r2SCAN+rVV10 gives LaFeSi (P4/nmm) a modulus of rigidity (G) of 31 GPa and an E of 80 GPa.
r2SCAN gives Hf₆MnZn₅ (Immm) a modulus of rigidity (G) of 61.5 GPa, an E of 160 GPa, a lateral contraction ratio ν of 0.30, a ρ_calc of 11.6 g/cc, a bulk modulus (K) of 133 GPa and an elastic anisotropy index Aᵁ of 1.2.